First-principles data

## Pd2CdTl (P4/mmm, no. 123)
DFT (r2SCAN) results
volume of the unit cell (Z = 1): 71.24 Å³

## LuAuGe (P63mc, no. 186)
DFT (r2SCAN) results
volume of the unit cell (6 atoms): 119.6 Å³

## Cd3ZnS2Te2 (R3m)
Stillinger-Weber (force field) results
volume of the unit cell (hexagonal axes): 666.9 Å³
number of formula units Z: 3

## ordered Zr0.5Ti0.5O2 (P-4m2, no. 115)
rSCAN results
volume of the unit cell: 63.20 Å³
number of atoms in the cell: 6

## Co3GaN (Pm-3m)
DFT (LDA) results
volume of the unit cell (5 atoms): 49.27 Å³
volume per atom: 9.854 Å³

## Ba2ZrHfO6 (Fm-3m, no. 225)
DFT-PBE results
volume of the unit cell: 597.2 Å³
number of atoms in the cell: 40

## Au2CuSn (P4/mmm, no. 123)
DFT (r2SCAN) results
volume of the unit cell (4 atoms): 69.77 Å³

## LaI3 (Cmcm)
SevenNet-l3i5+D3(BJ) (machine-learned potential) results
volume of the unit cell (16 atoms): 604.1 Å³

## HfNbRu2 (P4/mmm)
DFT (r2SCAN) results
volume of the unit cell (4 atoms): 65.08 Å³

## InSbS3 (Pnma, no. 62)
HSE06+D3 results
volume of the unit cell: 449.6 Å³
number of atoms in the cell: 20

## KNaZr2O6 (Cm, no. 8)
r2SCAN+D3(BJ) results
volume of the unit cell: 277.9 Å³
number of formula units Z: 2

## carbon (R-3m, no. 166)
vdW-DF-C09 results
volume of the unit cell (hexagonal axes): 104.2 Å³
number of atoms in the cell: 12

## LiMnPO4 (Pnma)
r2SCAN+U results
volume of the unit cell: 301.3 Å³
number of formula units Z: 4
volume per atom: 10.76 Å³

## FeNi2Ge (P4/mmm, no. 123)
DFT-PBEsol results
remark: not the ground state
volume of the unit cell (4 atoms): 44.69 Å³
volume per atom: 11.17 Å³

## SrZrP2O8 (P-3)
DFT-PBEsol results
volume of the unit cell (12 atoms): 167.6 Å³
volume per atom: 13.96 Å³

## ordered AlSe0.625S0.375 (Cm, no. 8)
PET-OMat-S+D3(BJ) (machine-learned potential) results
volume of the unit cell: 749.4 Å³
number of atoms in the cell: 32

## Ti4Al3 (P6/mmm, no. 191)
hybrid DFT (HSE06) results
volume of the unit cell (Z = 1): 112.5 Å³

## aluminum oxide (P63/mmc, no. 194)
MS-PBEl results
volume of the unit cell: 92.13 Å³
number of formula units Z: 2

## alpha-cobalt pyrophosphate (P21/c, no. 14)
r2SCAN+U results
volume of the unit cell (44 atoms): 487.1 Å³

## ordered Mg0.5Zn0.5F2 (I41/amd, no. 141)
DFT-PBE results
volume of the unit cell (24 atoms): 255.5 Å³

## In4As3Te (I-42m, no. 121)
r2SCAN+rVV10 results
volume of the unit cell: 497.9 Å³
number of atoms in the cell: 16

## Li3ScPd4 (Im-3m, no. 229)
PET-OMAD-S (machine-learned potential) results
volume of the unit cell (16 atoms): 223.8 Å³

## Ge2ZrHfO6 (Pmm2, no. 25)
DFT (r2SCAN) results
volume of the unit cell: 137.9 Å³
number of formula units Z: 1
volume per atom: 13.79 Å³

## ZrVSiGe (Pmm2, no. 25)
PET-OMat-S (machine-learned potential) results
volume of the unit cell (Z = 2): 131.9 Å³

## As2S2Se (R-3m, no. 166)
HSE06+D3 results
volume of the unit cell (hexagonal axes, 15 atoms): 317.3 Å³

## PbTiO2Te (P4/mmm, no. 123)
DFT (r2SCAN) results
volume of the unit cell (5 atoms): 92.87 Å³

## CsLuS2 (P63/mmc, no. 194)
MS-B86bl results
volume of the unit cell (8 atoms): 227.8 Å³
volume per atom: 28.47 Å³

## AgIn3Sb2Te2 (P-4m2, no. 115)
DFT (r2SCAN) results
volume of the unit cell: 277.5 Å³
number of atoms in the cell: 8
volume per atom: 34.69 Å³

## CsKNa2Te2 (P-3m1, no. 164)
PBEsol+D3(BJ) results
volume of the unit cell: 201.0 Å³
number of formula units Z: 1

## CsCl-type IrAl
SevenNet-0 (machine-learned potential) results
volume of the unit cell (Z = 1): 27.50 Å³

## ZrPt7 (Fm-3m, no. 225)
EAM (force field) results
volume of the unit cell (32 atoms): 515.4 Å³

## Hf5Bi (Cmmm, no. 65)
DFT (r2SCAN) results
volume of the unit cell (12 atoms): 270.2 Å³
volume per atom: 22.52 Å³